According to r²SCAN, NiSn6Tm2 (space group Cmmm) has a CIELAB lightness L* of 81, a color coordinate a* of 2, a b* (CIELAB color) of 3 and a CIELAB chroma C* of 4.
At the r²SCAN level, Ga3Ni2Y (space group P6/mmm) shows a CIELAB lightness L* of 75, a color coordinate a* of 1, a b* (CIELAB color) of 5 and a CIELAB chroma C* of 5.
According to r2SCAN+rVV10, CCa2Mn2Si2 (space group I4/mmm) has a CIELAB lightness L* of 74, a color coordinate a* of -2, a b* (CIELAB color) of 2 and a CIELAB chroma C* of 2.
At the r²SCAN level, Ge2Lu2Mg (space group P4/mbm) shows a CIELAB lightness L* of 76, a color coordinate a* of -1, a b* (CIELAB color) of 1 and a CIELAB chroma C* of 2.